{"compound": "Bi₅Ge₂O₁₂", "space_group": "C2/m", "method": "r2SCAN", "mean Bader basin volume (Bi) [Å³]": 17.6, "mean Bader basin volume (Ge) [Å³]": 6.4, "mean Bader basin volume (O) [Å³]": 13.6}
{"compound": "Eu(BH₄)₃", "space_group": "Fm3̄c", "method": "r2SCAN", "mean Bader basin volume (Eu) [Å³]": 16.0, "mean Bader basin volume (B) [Å³]": 3.5, "mean Bader basin volume (H) [Å³]": 9.8}
{"compound": "Ba₂VBr₆", "space_group": "P2₁/c", "method": "r2SCAN+U+rVV10", "mean Bader basin volume (Ba) [Å³]": 26.8, "mean Bader basin volume (V) [Å³]": 12.2, "mean Bader basin volume (Br) [Å³]": 36.3}
{"compound": "La2Pd3GaSn4", "space_group": "P-4m2", "method": "r2SCAN", "mean Bader basin volume (La) [Å³]": 23.8, "mean Bader basin volume (Pd) [Å³]": 22.9, "mean Bader basin volume (Ga) [Å³]": 19.7, "mean Bader basin volume (Sn) [Å³]": 23.3}
{"compound": "Gd₂W₄O₁₅", "space_group": "P2₁/c", "method": "r2SCAN", "mean Bader basin volume (Gd) [Å³]": 14.7, "mean Bader basin volume (W) [Å³]": 11.2, "mean Bader basin volume (O) [Å³]": 17.3}
{"compound": "TiIr₆Ga₅", "space_group": "Immm", "method": "r2SCAN", "mean Bader basin volume (Ti) [Å³]": 8.5, "mean Bader basin volume (Ir) [Å³]": 18.3, "mean Bader basin volume (Ga) [Å³]": 10.0}
{"compound": "Sr₂Pt₆BSb", "space_group": "R3̄m", "method": "r2SCAN", "mean Bader basin volume (Sr) [Å³]": 17.7, "mean Bader basin volume (Pt) [Å³]": 22.1, "mean Bader basin volume (B) [Å³]": 5.4, "mean Bader basin volume (Sb) [Å³]": 20.2}
{"compound": "Pb₂ZrTiO₆", "space_group": "P4mm", "method": "r2SCAN", "mean Bader basin volume (Pb) [Å³]": 20.6, "mean Bader basin volume (Zr) [Å³]": 10.1, "mean Bader basin volume (Ti) [Å³]": 7.2, "mean Bader basin volume (O) [Å³]": 13.2}
{"compound": "Hf2InN", "space_group": "P63/mmc", "method": "r2SCAN", "mean Bader basin volume (Hf) [Å³]": 14.7, "mean Bader basin volume (In) [Å³]": 25.6, "mean Bader basin volume (N) [Å³]": 12.0}
{"compound": "CuSb₂", "space_group": "P3̄m1", "method": "r2SCAN+rVV10", "mean Bader basin volume (Cu) [Å³]": 14.7, "mean Bader basin volume (Sb) [Å³]": 26.4}
{"compound": "Tl3CrPu2Se6", "space_group": "C2/m", "method": "r2SCAN+rVV10", "mean Bader basin volume (Tl) [Å³]": 30.4, "mean Bader basin volume (Cr) [Å³]": 11.6, "mean Bader basin volume (Pu) [Å³]": 21.5, "mean Bader basin volume (Se) [Å³]": 30.9}
{"compound": "Ba2LuAg5S6", "space_group": "C2/m", "method": "r2SCAN", "mean Bader basin volume (Ag) [Å³]": 19.9, "mean Bader basin volume (Ba) [Å³]": 25.9, "mean Bader basin volume (Lu) [Å³]": 14.3, "mean Bader basin volume (S) [Å³]": 26.1}
{"compound": "FeCo₃P₄", "space_group": "Pm", "method": "r2SCAN", "mean Bader basin volume (Fe) [Å³]": 9.1, "mean Bader basin volume (Co) [Å³]": 9.4, "mean Bader basin volume (P) [Å³]": 13.1}
{"compound": "C14H17NO5", "space_group": "P21", "method": "r2SCAN+rVV10", "mean Bader basin volume (C) [Å³]": 9.0, "mean Bader basin volume (H) [Å³]": 6.2, "mean Bader basin volume (O) [Å³]": 16.5, "mean Bader basin volume (N) [Å³]": 6.7}
{"compound": "KLiCuF6", "space_group": "C2/m", "method": "r2SCAN", "mean Bader basin volume (K) [Å³]": 20.0, "mean Bader basin volume (Li) [Å³]": 3.2, "mean Bader basin volume (Cu) [Å³]": 6.4, "mean Bader basin volume (F) [Å³]": 14.2}
{"compound": "CuNiPt2O6", "space_group": "Cmmm", "method": "r2SCAN+U", "mean Bader basin volume (Cu) [Å³]": 9.4, "mean Bader basin volume (Ni) [Å³]": 10.8, "mean Bader basin volume (Pt) [Å³]": 12.7, "mean Bader basin volume (O) [Å³]": 10.0}
{"compound": "Cu3SbSe4", "space_group": "P-43m", "method": "r2SCAN", "mean Bader basin volume (Cu) [Å³]": 15.0, "mean Bader basin volume (Sb) [Å³]": 24.8, "mean Bader basin volume (Se) [Å³]": 27.8}
{"compound": "Ce5ON4", "space_group": "Immm", "method": "r2SCAN", "mean Bader basin volume (Ce) [Å³]": 18.5, "mean Bader basin volume (O) [Å³]": 12.9, "mean Bader basin volume (N) [Å³]": 14.6}
{"compound": "CsCdVBr₆", "space_group": "C2", "method": "r2SCAN+U+rVV10", "mean Bader basin volume (Cs) [Å³]": 39.6, "mean Bader basin volume (Cd) [Å³]": 16.9, "mean Bader basin volume (V) [Å³]": 10.3, "mean Bader basin volume (Br) [Å³]": 37.8}
{"compound": "Ba₄P₂I", "space_group": "R3̄m", "method": "r2SCAN+rVV10", "mean Bader basin volume (Ba) [Å³]": 41.9, "mean Bader basin volume (P) [Å³]": 45.0, "mean Bader basin volume (I) [Å³]": 54.2}
{"compound": "Ti₃InGa₂", "space_group": "P4/mmm", "method": "r2SCAN", "mean Bader basin volume (Ti) [Å³]": 12.6, "mean Bader basin volume (In) [Å³]": 23.1, "mean Bader basin volume (Ga) [Å³]": 19.4}
{"compound": "ScU₃O₁₀", "space_group": "P1̄", "method": "r2SCAN+U", "mean Bader basin volume (Sc) [Å³]": 8.5, "mean Bader basin volume (U) [Å³]": 15.0, "mean Bader basin volume (O) [Å³]": 15.6}
{"compound": "ZrAgSn2", "space_group": "P4/nmm", "method": "r2SCAN", "mean Bader basin volume (Zr) [Å³]": 16.7, "mean Bader basin volume (Ag) [Å³]": 19.6, "mean Bader basin volume (Sn) [Å³]": 25.0}
{"compound": "In₂GeSe₄", "space_group": "C2/m", "method": "r2SCAN+rVV10", "mean Bader basin volume (In) [Å³]": 17.0, "mean Bader basin volume (Ge) [Å³]": 17.8, "mean Bader basin volume (Se) [Å³]": 30.6}
{"compound": "Mg2ZnRuO6", "space_group": "R3", "method": "r2SCAN", "mean Bader basin volume (Mg) [Å³]": 4.6, "mean Bader basin volume (Zn) [Å³]": 9.0, "mean Bader basin volume (Ru) [Å³]": 9.4, "mean Bader basin volume (O) [Å³]": 12.7}
{"compound": "Y₂P", "space_group": "Pnma", "method": "r2SCAN", "mean Bader basin volume (Y) [Å³]": 22.1, "mean Bader basin volume (P) [Å³]": 29.8}
{"compound": "Ni(O₂)F", "space_group": "C222₁", "method": "r2SCAN+U", "mean Bader basin volume (Ni) [Å³]": 8.7, "mean Bader basin volume (O) [Å³]": 10.1, "mean Bader basin volume (F) [Å³]": 10.9}
{"compound": "HoPtGa", "space_group": "Pnma", "method": "r2SCAN", "mean Bader basin volume (Ho) [Å³]": 15.5, "mean Bader basin volume (Pt) [Å³]": 26.1, "mean Bader basin volume (Ga) [Å³]": 15.6}
{"compound": "Sc₃Rh", "space_group": "Pnma", "method": "r2SCAN", "mean Bader basin volume (Sc) [Å³]": 16.1, "mean Bader basin volume (Rh) [Å³]": 37.2}
{"compound": "Ti₁₁Rh₄Pd₉", "space_group": "Cmmm", "method": "r2SCAN", "mean Bader basin volume (Ti) [Å³]": 10.2, "mean Bader basin volume (Rh) [Å³]": 18.9, "mean Bader basin volume (Pd) [Å³]": 20.2}
{"compound": "C10H18O6", "space_group": "P21/c", "method": "r2SCAN+rVV10", "mean Bader basin volume (C) [Å³]": 6.6, "mean Bader basin volume (H) [Å³]": 4.5, "mean Bader basin volume (O) [Å³]": 15.1}
{"compound": "TaVNi", "space_group": "Amm2", "method": "r2SCAN", "mean Bader basin volume (Ta) [Å³]": 16.1, "mean Bader basin volume (V) [Å³]": 11.4, "mean Bader basin volume (Ni) [Å³]": 13.7}